orthorhombic Lu3Co (Pnma) | r²SCAN (remark: the magnetic order is undecided) | magnetic moment 0.00 μB/formula unit